First-principles data

Formula  Symmetry  Method  Onset of direct absorption at 1 per μm [eV]  Calculated onset above band gap [eV]  Onset of direct absorption at 10 per μm [eV]  Direct absorption at 589 nm [per μm]  Efficiency of an ideal solar cell 0.5 μm thick by direct absorption [%]
trigonal CeCsF$_6$Na  P$\bar{3}$1c, No. 163  r2SCAN shifted to the HSE06 gap  5.74  0.26  6.00  0.00  0.0
monoclinic O$_9$P$_2$Pb$_2$V  P2$_1$/c, No. 14  r2SCAN+U shifted to the HSE06 gap  4.01  0.11  6.01  0.00  0.0
monoclinic C$_4$H$_7$N$_3$O$_2$  P2$_1$/c, No. 14  r2SCAN+rVV10 shifted to the HSE06 gap  4.85  0.07  4.87  0.00  0.0
monoclinic F$_6$Fe$_2$Sr  C2/m, No. 12  r2SCAN+U shifted to the HSE06 gap  6.12  2.51  8.16  0.00  0.0
triclinic C$_{16}$H$_{15}$F$_3$N$_2$S  P$\bar{1}$, No. 2  r2SCAN+rVV10 shifted to the HSE06 gap  4.30  0.06  4.35  0.00  0.0
triclinic F$_4$Ti  P$\bar{1}$, No. 2  r2SCAN+rVV10 shifted to the HSE06 gap  7.37  0.02  7.43  0.00  0.0
monoclinic AcBeF$_6$K  P2$_1$/m, No. 11  r2SCAN shifted to the HSE06 gap  9.29  0.13  10.14  0.00  0.0
monoclinic La$_2$PuRb$_3$S$_6$  C2/m, No. 12  r2SCAN+rVV10 shifted to the HSE06 gap  2.93  0.30  4.48  0.00  2.8
monoclinic K$_3$S$_3$Tl  C2/m, No. 12  r2SCAN+rVV10 shifted to the HSE06 gap  2.91  0.04  3.33  0.00  5.7
Fr4TlF5  I4  r2SCAN shifted to the HSE06 gap  5.82  0.18  5.82  0.00  0.0
orthorhombic Br$_4$Fe$_3$O$_4$Sb$_2$  Cmce, No. 64  r2SCAN+U+rVV10 shifted to the HSE06 gap  3.15  0.38  3.92  0.00  4.2
tetragonal Cs$_2$F$_5$Mn  P4/mmm, No. 123  r2SCAN+U shifted to the HSE06 gap  6.39  2.22  6.87  0.00  0.0
monoclinic Ca$_2$MoO$_6$Sr  P2$_1$/c, No. 14  r2SCAN shifted to the HSE06 gap  4.01  0.33  4.26  0.00  0.0
orthorhombic BGaO$_3$  Pnma, No. 62  r2SCAN shifted to the HSE06 gap  6.25  0.45  7.09  0.00  0.0